DFT results

MACE-MPA-0 (machine-learned potential) predicts that NbPdGe (I4/mmm) has a cell volume V of 194.3 Å³, a number of formula units Z of 4 and a volume per atom of 16.20 Å³. rVV10 predicts that Sn4SSeTe2 (Pm) has a conventional cell volume (8 atoms) of 249.7 Å³. WC predicts that chalcopyrite ZnGeAs2 has a unit cell volume of 369.4 Å³ and a number of atoms in the cell of 16. GFN1-xTB (tight binding) predicts that TaPd7 (Fm-3m) has a volume of the unit cell of 485.9 Å³ and a number of formula units Z of 4. r2SCAN+U gives Sr2PbPuO6 (P21/c) a cell volume V of 320.8 Å³ and a number of atoms in the cell of 20. r2SCAN predicts that ZrSe2 (P21/m) has a unit-cell volume of 141.8 Å³ and a number of atoms in the cell of 6. r2SCAN gives RbTaO3 (Amm2) a cell volume V of 132.8 Å³ and a number of atoms in the cell of 10. r2SCAN+rVV10 predicts that Cs2HfCl6 (Fm-3m) has a conventional cell volume of 1089 Å³, a number of formula units Z of 4 and a volume per atom of 30.26 Å³.